DFT results

Ca7CrN6 (Pbcn, orthorhombic)
functional: r2SCAN
E(VB) − E(VB−1) in the spin channel of the valence-band maximum: 0.03 eV